KFeCl4 (Pnna) / r²SCAN+U+rVV10 and HSE06 / maximum polar LO phonon wavenumber 408 cm⁻¹
Cd2HgS2Se (Cmc2_1, #36) / r²SCAN and r²SCAN+rVV10 / maximum polar LO phonon wavenumber 289 cm⁻¹
BaMnSbF (P4/nmm) / PBEsol+U / maximum polar LO phonon wavenumber 310 cm⁻¹
NiO2Rb2 (I4/mmm, #139) / r²SCAN+U and HSE06 / maximum polar LO phonon wavenumber 893 cm⁻¹
MgMn3O7 (R-3) / r²SCAN+U and HSE06 / maximum polar LO phonon wavenumber 748 cm⁻¹
Cs2I6O18Sn (R-3, #148) / r2SCAN meta-GGA / maximum polar LO phonon wavenumber 838 cm⁻¹
Ba2O6WY (P4_2/m, #84) / r²SCAN+U and HSE06 / maximum polar LO phonon wavenumber 702 cm⁻¹
thoreaulite (O6SnTa2) / r2SCAN meta-GGA / maximum polar LO phonon wavenumber 922 cm⁻¹
Ag2O2Pb (C2/c, #15) / r2SCAN meta-GGA / maximum polar LO phonon wavenumber 534 cm⁻¹
Ga2MgSe2Te2 (C2, #5) / r²SCAN and r²SCAN+rVV10 / maximum polar LO phonon wavenumber 299 cm⁻¹
CdN3O6Tl (R3, #146) / r2SCAN meta-GGA / maximum polar LO phonon wavenumber 1383 cm⁻¹
CrCsF4 (P-62m, #189) / r²SCAN+U and HSE06 / maximum polar LO phonon wavenumber 647 cm⁻¹
CuMgMn3O8 (Cm, #8) / r²SCAN+U and HSE06 / maximum polar LO phonon wavenumber 737 cm⁻¹
AlO3Rb3 (C2/m, #12) / r2SCAN meta-GGA / maximum polar LO phonon wavenumber 784 cm⁻¹
hexagonal CsCdCl3 (P63/mmc) / r²SCAN and r²SCAN+rVV10 / maximum polar LO phonon wavenumber 294 cm⁻¹
GdO4Ta (I4_1/a, #88) / r²SCAN and HSE06 / maximum polar LO phonon wavenumber 820 cm⁻¹
CuMgO8S2 (P2_1/c, #14) / r²SCAN and HSE06 / maximum polar LO phonon wavenumber 1295 cm⁻¹
K3Mo2O7Br (P63/mmc) / r2SCAN meta-GGA / maximum polar LO phonon wavenumber 974 cm⁻¹
ordered Ba0.5Sr0.5Te0.5S0.5 (R3m, #160) / r²SCAN and r²SCAN+rVV10 / maximum polar LO phonon wavenumber 237 cm⁻¹
AsBaMgPSr (Cmc2_1, #36) / r²SCAN and r²SCAN+rVV10 / maximum polar LO phonon wavenumber 315 cm⁻¹
BaGeO8V2 (C2/m, #12) / r2SCAN meta-GGA / maximum polar LO phonon wavenumber 1013 cm⁻¹
K2Ni(H2P2O7)2·2H2O (P-1, #2) / r²SCAN+U and HSE06 / maximum polar LO phonon wavenumber 3461 cm⁻¹
ClH2O2Tb (P2_1/m, #11) / r2SCAN meta-GGA / maximum polar LO phonon wavenumber 3742 cm⁻¹
CuO5Se2 (C2/c, #15) / r²SCAN+rVV10 and HSE06 / maximum polar LO phonon wavenumber 892 cm⁻¹